Computed values

Calculations on Y5LuN6 (space group C2/m) with r2SCAN yield a volume of the unit cell (24 atoms) of 346.5 Å³ and a volume per atom of 14.44 Å³. With PBEsol, we obtain for Ti₂CuNiAl₈ (space group P4/mmm, no. 123) a volume of the unit cell of 215.8 Å³ and a number of atoms in the cell of 12. With PBEsol, we obtain for TiTe (space group P-6m2) a volume of the unit cell of 40.81 Å³, a number of atoms in the cell of 2 and a volume per atom of 20.41 Å³. Calculations on Li₂BaMg(PO₄)₂ (space group P3̄, no. 147) with HSE06 yield a volume of the unit cell of 156.2 Å³ and a number of formula units Z of 1. Calculations on cubic perovskite sodium metaniobate with SevenNet-0 (machine-learned potential) yield a volume of the unit cell of 64.43 Å³ and a number of formula units Z of 1. With r2SCAN, we obtain for InCl (space group Cmcm) a volume of the unit cell of 236.1 Å³ and a number of formula units Z of 4. With LDA, we obtain for Sr₂BaCaMg₂P₂As₂ (space group Cm, no. 8) a volume of the unit cell (20 atoms) of 532.5 Å³. Calculations on Cu3Au-type PdCu₃ with r2SCAN yield a volume of the unit cell (Z = 1) of 49.77 Å³ and a volume per atom of 12.44 Å³. With PBEsol, we obtain for Rh4NiPtAl6 (space group I4/mmm) a volume of the unit cell of 315.6 Å³, a number of formula units Z of 2 and a volume per atom of 13.15 Å³. Calculations on UNiOs₂ (space group Fm3̄m, no. 225) with r2SCAN yield a volume of the unit cell of 253.9 Å³ and a number of atoms in the cell of 16. Calculations on MgLaGa₂Al (space group I4̄m2, no. 119) with r2SCAN yield a volume of the unit cell (10 atoms) of 213.8 Å³. With SevenNet-0 (machine-learned potential), we obtain for HfMnW (space group Imma) a volume of the unit cell (12 atoms) of 197.9 Å³. Calculations on Ca2LaZn (space group I4/mmm) with r²SCAN+rVV10 yield a volume of the unit cell of 533.6 Å³ and a number of formula units Z of 4. With PBEsol, we obtain for PdGa₃ (space group Cmcm, no. 63) (remark: doubtful: it relaxed to a cell whose proportions differ from the given one's by over 8%) a volume of the unit cell of 263.7 Å³ and a number of atoms in the cell of 16. With r²SCAN+rVV10, we obtain for TlLuZrS₆ (space group Pmmm, no. 47) a volume of the unit cell of 405.0 Å³, a number of formula units Z of 2 and a volume per atom of 22.50 Å³. With PBEsol, we obtain for CsRhS₂ (space group R3̄m, no. 166) a volume of the unit cell (hexagonal axes, 12 atoms) of 258.8 Å³. Calculations on LiAlSiSe₄ (space group I4̄, no. 82) with PET-OMat-S (machine-learned potential) yield a volume of the unit cell (Z = 2) of 348.2 Å³. Calculations on BeZn₃Se₃S (space group R3m, no. 160) with PET-MAD-S 1.6 (machine-learned potential) yield a volume of the unit cell (hexagonal axes) of 490.5 Å³ and a number of atoms in the cell of 24. Calculations on ScInAl₂N₄ (space group P3m1, no. 156) with PET-MAD-S 1.6 (machine-learned potential) yield a volume of the unit cell (8 atoms) of 101.1 Å³. With rev-vdW-DF2, we obtain for Mo₂SeTe₃ (space group P6̄m2, no. 187) a volume of the unit cell of 288.8 Å³, a number of formula units Z of 2 and a volume per atom of 24.07 Å³. Calculations on KLaRu2O6 (space group P4/mmm) with MACE-MPA-0 (machine-learned potential) yield a volume of the unit cell of 127.5 Å³, a number of atoms in the cell of 10 and a volume per atom of 12.75 Å³. Calculations on HfCuAg (space group P4/nmm) with r2SCAN yield a volume of the unit cell of 100.1 Å³ and a number of atoms in the cell of 6. Calculations on KReF₆ (space group Fm3̄m, no. 225) with r2SCAN yield a volume of the unit cell of 737.8 Å³ and a number of formula units Z of 4. Calculations on W₅Mo₂ (space group I4/mmm, no. 139) with PBE yield a volume of the unit cell (Z = 2) of 224.8 Å³ and a volume per atom of 16.06 Å³. With mBEEF, we obtain for RuNi₃Si₂ (space group P4mm, no. 99) a volume of the unit cell of 68.43 Å³, a number of atoms in the cell of 6 and a volume per atom of 11.40 Å³. With r²SCAN+rVV10, we obtain for CsInCl3 (space group Fm-3m) a volume of the unit cell of 1294 Å³ and a number of formula units Z of 8. Calculations on K₂Au₂SnS₄ (space group P1̄, no. 2) with r²SCAN+D3 yield a volume of the unit cell of 475.6 Å³ and a number of formula units Z of 2. With HSE06, we obtain for Cu₂GaAlO₄ (space group C2/m, no. 12) a volume of the unit cell of 167.7 Å³ and a number of formula units Z of 2. With HSE06, we obtain for La2NiCoO6 (space group P21/c) a volume of the unit cell of 227.6 Å³, a number of formula units Z of 2 and a volume per atom of 11.38 Å³. With r²SCAN+U, we obtain for Mg₈Ni₅O₁₄ (space group P1̄, no. 2) a volume of the unit cell (27 atoms) of 254.3 Å³. With rev-vdW-DF2, we obtain for GeSeTe (space group P1) a volume of the unit cell (Z = 2) of 176.2 Å³. Calculations on sodium hydroselenide (NaHSe) (space group I4mm, no. 107) with rev-vdW-DF2 yield a volume of the unit cell (Z = 2) of 132.3 Å³ and a volume per atom of 22.06 Å³.